Calculated properties

- RbNaO (P4/nmm), electrons: HSE06+SOC thermoelectric power at 900 K and a carrier density of 1e+18 cm⁻³ -499 μV K⁻¹, thermoelectric power at 900 K and a carrier density of 1e+19 cm⁻³ -304 μV K⁻¹, thermoelectric power at 900 K and a carrier density of 1e+20 cm⁻³ -129 μV K⁻¹
- SrCa2BN3 (P4/mmm, No. 123), valence-band holes: HSE06+SOC thermoelectric power at 900 K and a carrier density of 1e+18 cm⁻³ 443 μV K⁻¹, thermoelectric power at 900 K and a carrier density of 1e+19 cm⁻³ 483 μV K⁻¹, thermoelectric power at 900 K and a carrier density of 1e+20 cm⁻³ 290 μV K⁻¹, thermoelectric power at 900 K and a carrier density of 1e+21 cm⁻³ 107 μV K⁻¹
- YIrSi3 (I4mm), electrons: HSE06+SOC thermoelectric power at 900 K and a carrier density of 1e+18 cm⁻³ 2 μV K⁻¹, thermoelectric power at 900 K and a carrier density of 1e+19 cm⁻³ 2 μV K⁻¹, thermoelectric power at 900 K and a carrier density of 1e+20 cm⁻³ 2 μV K⁻¹, thermoelectric power at 900 K and a carrier density of 1e+21 cm⁻³ 2 μV K⁻¹
- Ba5Hf4S13 (I4/mmm), electrons: HSE06+SOC thermoelectric power at 900 K and a carrier density of 1e+18 cm⁻³ -532 μV K⁻¹, thermoelectric power at 900 K and a carrier density of 1e+19 cm⁻³ -335 μV K⁻¹, thermoelectric power at 900 K and a carrier density of 1e+20 cm⁻³ -152 μV K⁻¹
- Sr3MgTa2O9 (P-3m1, No. 164), valence-band holes: HSE06+SOC thermoelectric power at 900 K and a carrier density of 1e+18 cm⁻³ 831 μV K⁻¹, thermoelectric power at 900 K and a carrier density of 1e+19 cm⁻³ 632 μV K⁻¹, thermoelectric power at 900 K and a carrier density of 1e+20 cm⁻³ 434 μV K⁻¹, thermoelectric power at 900 K and a carrier density of 1e+21 cm⁻³ 236 μV K⁻¹
- ZnInPS (R3m, No. 160), valence-band holes: HSE06+SOC thermoelectric power at 900 K and a carrier density of 1e+18 cm⁻³ 653 μV K⁻¹, thermoelectric power at 900 K and a carrier density of 1e+19 cm⁻³ 456 μV K⁻¹, thermoelectric power at 900 K and a carrier density of 1e+20 cm⁻³ 265 μV K⁻¹, thermoelectric power at 900 K and a carrier density of 1e+21 cm⁻³ 99 μV K⁻¹
- SrGaSbO (P63mc, No. 186), valence-band holes: HSE06+SOC thermoelectric power at 900 K and a carrier density of 1e+18 cm⁻³ 531 μV K⁻¹, thermoelectric power at 900 K and a carrier density of 1e+19 cm⁻³ 335 μV K⁻¹, thermoelectric power at 900 K and a carrier density of 1e+20 cm⁻³ 155 μV K⁻¹
- NbO2 (P21/c, No. 14), valence-band holes: r²SCAN+SOC (remark: The undoped crystal's own electrons and holes change the coefficient by 10 μV/K or more up to 10¹⁹ per cm³ at 600 K and up to 10²⁰ at 900 K, and the second set's often at heavier doping and lower temperature too. Those values, of which some even have their sign reversed, hang on the gap, and on giving electrons and holes the same relaxation time. r2SCAN usually makes a gap too narrow. HSE06 gives these bands a gap of 1.16 eV) thermoelectric power at 900 K and a carrier density of 1e+18 cm⁻³ -238 μV K⁻¹, thermoelectric power at 900 K and a carrier density of 1e+19 cm⁻³ -213 μV K⁻¹, thermoelectric power at 900 K and a carrier density of 1e+20 cm⁻³ 98 μV K⁻¹, thermoelectric power at 900 K and a carrier density of 1e+21 cm⁻³ 211 μV K⁻¹
- SrZr(AsO4)2 (C2/m, No. 12), valence-band holes: HSE06+SOC thermoelectric power at 900 K and a carrier density of 1e+18 cm⁻³ 824 μV K⁻¹, thermoelectric power at 900 K and a carrier density of 1e+19 cm⁻³ 625 μV K⁻¹, thermoelectric power at 900 K and a carrier density of 1e+20 cm⁻³ 426 μV K⁻¹, thermoelectric power at 900 K and a carrier density of 1e+21 cm⁻³ 226 μV K⁻¹
- Cd2GeAs4 (Pnma), electrons: r²SCAN+SOC (remark: The undoped crystal's own electrons and holes change the coefficient by 10 μV/K or more up to 10¹⁸ per cm³ at 600 K and up to 10¹⁹ at 900 K, and the second set's often at heavier doping and lower temperature too. Those values hang on the gap, and on giving electrons and holes the same relaxation time. r2SCAN usually makes a gap too narrow. HSE06 gives these bands a gap of 0.66 eV) thermoelectric power at 900 K and a carrier density of 1e+18 cm⁻³ -187 μV K⁻¹, thermoelectric power at 900 K and a carrier density of 1e+19 cm⁻³ -305 μV K⁻¹, thermoelectric power at 900 K and a carrier density of 1e+20 cm⁻³ -200 μV K⁻¹, thermoelectric power at 900 K and a carrier density of 1e+21 cm⁻³ -59 μV K⁻¹
- KAs4O6I (P6/mmm, No. 191), valence-band holes: r²SCAN+SOC thermoelectric power at 900 K and a carrier density of 1e+18 cm⁻³ 724 μV K⁻¹, thermoelectric power at 900 K and a carrier density of 1e+19 cm⁻³ 526 μV K⁻¹, thermoelectric power at 900 K and a carrier density of 1e+20 cm⁻³ 328 μV K⁻¹, thermoelectric power at 900 K and a carrier density of 1e+21 cm⁻³ 132 μV K⁻¹
- RuBi4I2 (I4/m, No. 87), conduction-band electrons: r²SCAN+SOC (remark: The undoped crystal's own electrons and holes change the coefficient by 10 μV/K or more up to 10¹⁸ per cm³ at 600 K and up to 10¹⁹ at 900 K, and the second set's often at heavier doping and lower temperature too. Those values hang on the gap, and on giving electrons and holes the same relaxation time. r2SCAN usually makes a gap too narrow. HSE06 gives these bands a gap of 0.83 eV) thermoelectric power at 900 K and a carrier density of 1e+18 cm⁻³ -312 μV K⁻¹, thermoelectric power at 900 K and a carrier density of 1e+19 cm⁻³ -350 μV K⁻¹, thermoelectric power at 900 K and a carrier density of 1e+20 cm⁻³ -274 μV K⁻¹, thermoelectric power at 900 K and a carrier density of 1e+21 cm⁻³ -91 μV K⁻¹
- RbLaNb2O7 (Imma, No. 74), conduction-band electrons: r²SCAN+SOC thermoelectric power at 900 K and a carrier density of 1e+18 cm⁻³ -644 μV K⁻¹, thermoelectric power at 900 K and a carrier density of 1e+19 cm⁻³ -446 μV K⁻¹, thermoelectric power at 900 K and a carrier density of 1e+20 cm⁻³ -248 μV K⁻¹, thermoelectric power at 900 K and a carrier density of 1e+21 cm⁻³ -67 μV K⁻¹
- CsSn2Cl5 (I4/mcm, No. 140), valence-band holes: HSE06+SOC thermoelectric power at 900 K and a carrier density of 1e+18 cm⁻³ 784 μV K⁻¹, thermoelectric power at 900 K and a carrier density of 1e+19 cm⁻³ 585 μV K⁻¹, thermoelectric power at 900 K and a carrier density of 1e+20 cm⁻³ 387 μV K⁻¹, thermoelectric power at 900 K and a carrier density of 1e+21 cm⁻³ 187 μV K⁻¹
- Sc6TeO12 (R-3, No. 148), conduction-band electrons: r²SCAN+SOC thermoelectric power at 900 K and a carrier density of 1e+18 cm⁻³ -754 μV K⁻¹, thermoelectric power at 900 K and a carrier density of 1e+19 cm⁻³ -556 μV K⁻¹, thermoelectric power at 900 K and a carrier density of 1e+20 cm⁻³ -357 μV K⁻¹, thermoelectric power at 900 K and a carrier density of 1e+21 cm⁻³ -159 μV K⁻¹
- LiBiPd2O4 (P4/nmm, No. 129), conduction-band electrons: HSE06+SOC thermoelectric power at 900 K and a carrier density of 1e+18 cm⁻³ -618 μV K⁻¹, thermoelectric power at 900 K and a carrier density of 1e+19 cm⁻³ -420 μV K⁻¹, thermoelectric power at 900 K and a carrier density of 1e+20 cm⁻³ -231 μV K⁻¹, thermoelectric power at 900 K and a carrier density of 1e+21 cm⁻³ -95 μV K⁻¹